First-principles data

| formula | space group | case | method | remark | result |
|---|---|---|---|---|---|
| Sc2IF5 | P4/mbm, no. 127 | - | DFT (r2SCAN) | - | magnetic moment per atom 0.0 μB per atom |
| MgZn3Se3Te | P3m1 | +1% biaxial strain in the (11-20) plane | hybrid DFT (HSE06) | - | relative change in the (11-20) interplanar spacing -0.793 % |
| In4Al2P5As | P3m1, no. 156 | -0.8% isotropic strain within the (0001) plane | DFT (PBEsol) | - | harmonic mean of the directional hole effective masses 0.213 m_0; strain energy Es 1.399 meV per atom; average in-plane normal stress (+ tensile, − compressive) -1.166 GPa |
| NaLaSe2 | R-3m, no. 166 | - | DFT (r2SCAN) | without LO-TO splitting | highest Γ-point phonon frequency 181 cm⁻¹ |
| Y2HfIr4Si3 | P-4m2, no. 115 | - | DFT (r2SCAN) | - | Y 4d orbital occupancy per atom 2.0; occupied Y 4d band center relative to the Fermi level -2.95 eV; Hf 5d orbital occupancy per atom 3.1; occupied Hf 5d band center relative to the Fermi level -3.18 eV; Ir 5d orbital occupancy per atom 8.1; occupied Ir 5d band center relative to the Fermi level -3.43 eV |
| V2CrNi | Ama2 | - | DFT (r2SCAN) | - | heat of formation -0.1 eV/atom |
| V5WSi2 | P-4m2 | - | DFT (r2SCAN) | - | density 7.82 g/cm³; formation energy with respect to competing phases 2 meV per atom; E_coh 5.56 eV/atom; DOS at the Fermi level 1.13 per eV per atom |
| ScSeF | P4/nmm, no. 129 | - | PET-MAD-S 1.6 (machine-learned potential) | - | frequency of the lowest Γ-point optical mode (negative values denote imaginary frequencies) 97.02 cm⁻¹; orientation-averaged phonon thermal conductivity at 300 K 2.688 W/(m K); κL (⊥ c, 300 K) 3.259 W/(m K); c-axis component of the lattice thermal conductivity tensor at 300 K 1.546 W/(m K); κl,avg (300 K, no isotope scattering) 2.703 W/(m K) |